Calculated properties

| Compound | Symmetry | Theory | Remark | Result |
|---|---|---|---|---|
| Pd$_{3}$Si$_{4}$ | C2/m, no. 12 | DFT-r2SCAN | - | cell volume V 220.7 Å³; number of atoms in the cell 14; volume per atom 15.76 Å³ |
| EuMnSb2 | I4/mmm | DFT-PBE | not the ground state | cell volume V 410.9 Å³; number of formula units Z 4 |
| KH$_{3}$F$_{4}$ | R$\bar{3}$c, no. 167 | DFT-r2SCAN | - | cell volume V (hexagonal axes) 551.5 Å³; number of atoms in the cell 48 |
| thallium cadmium triiodide (TlCdI$_{3}$) | Pnma, no. 62 | HSEsol | - | cell volume V (20 atoms) 712.8 Å³ |
| C$_{10}$H$_{12}$O$_{8}$ | P$\bar{1}$, no. 2 | r2SCAN+D3(BJ) | - | cell volume V (Z = 1) 282.4 Å³ |
| Hf$_{3}$MoS$_{4}$Te$_{2}$Se$_{2}$ | Cm, no. 8 | DFT-r2SCAN | - | cell volume V 594.0 Å³; number of atoms in the cell 24 |
| W$_{2}$RuNi | P4/mmm, no. 123 | DFT-PBEsol | - | cell volume V (4 atoms) 55.00 Å³ |
| Mg$_{17}$CdAl$_{11}$ | Cm, no. 8 | DFT-r2SCAN | - | cell volume V (58 atoms) 1152 Å³; volume per atom 19.87 Å³ |